Computed values

tetragonal beryllium phosphinate (space group P4<sub>1</sub>2<sub>1</sub>2), p-type carriers
functional: HSE06 + SOC
Seebeck coefficient at 300 K (doping 1e+18 per cm³): 675 μV/K
Seebeck coefficient at 300 K (doping 1e+19 per cm³): 477 μV/K
Seebeck coefficient at 300 K (doping 1e+20 per cm³): 280 μV/K
Seebeck coefficient at 300 K (doping 1e+21 per cm³): 106 μV/K

LiTl2PaSe4 (space group P2/m)
functional: r²SCAN+rVV10
energy above hull: 0.0 meV/atom
cohesive energy: 4.13 eV/atom
density: 7.30 g/cm³
formation energy with spin-orbit coupling: -1.102 eV/atom

TlMnScSe3 (space group Cmcm)
functional: DFT-HSE06
calculated least direct gap: 2.22 eV
calculated band gap with spin-orbit coupling: 2.08 eV

Zn2Si2Sb3P (space group C2), (310) surface
functional: DFT-r2SCAN
surface energy: 0.70 J/m2

monoclinic AuAlWO<sub>6</sub> (gold aluminum tungsten oxide) (space group C2/m)
functional: DFT-r2SCAN
volume: 12.4 Å³/atom

1T-HfTe2 (space group P-3m1)
functional: r²SCAN+D4
calculated band gap of a free layer: 0.00 eV

tetragonal La-Mg-Ir-Al compound La<sub>2</sub>MgIr<sub>3</sub>Al<sub>4</sub> (space group P-4m2)
functional: DFT-r2SCAN
formation energy: -0.75 eV/atom

orthorhombic Pd-Au-Sn compound PdAu<sub>6</sub>Sn (space group Amm2)
functional: DFT-r2SCAN
calculated band gap with spin-orbit coupling: 0.00 eV

KP6 (space group Pm-3m)
functional: N12
remark: doubtful
density of states within about 0.2 eV of the Fermi level: 0.410 states/eV per atom

monoclinic BaMnSiSe<sub>4</sub> (space group P2<sub>1</sub>/m)
functional: r²SCAN+rVV10
bulk over shear modulus: 1.93
longitudinal sound speed: 3.53 km/s
transverse sound speed: 1.95 km/s
mean sound speed: 2.17 km/s
Debye temperature: 217 K
minimum lattice thermal conductivity: 0.47 W/(m K)

MgSiB4 (space group Cmmm)
functional: WC
calculated band gap: 0.00 eV

trigonal Mg-Cu-In compound MgCu<sub>2</sub>In<sub>2</sub> (space group P-3m1)
functional: DFT-r2SCAN
reflectance (450 nm): 71 %
reflectance (550 nm): 65 %
reflectance (633 nm): 57 %
reflectance (650 nm): 56 %

PdSi(011) on BeSiN<sub>2</sub>(100)
functional: r²SCAN+rVV10
shortest distance across: 1.78 Å
interface dipole: 0.24 eV

Bi14Fe12O39 (space group C2)
functional: r²SCAN+rVV10
calculated band gap: 1.62 eV

Sr3Y2Si3 (space group P4/mbm)
functional: DFT-r2SCAN
density: 3.81 g/cm³
energy above competing phases: 86 meV/atom
cohesive energy: 3.99 eV/atom
states at Fermi level: 0.28 per eV per atom

tetragonal Zr<sub>4</sub>TaN<sub>4</sub> (zirconium tantalum nitride) (space group I4/m)
functional: DFT-r2SCAN
shear modulus: 143 GPa
Young's modulus: 359 GPa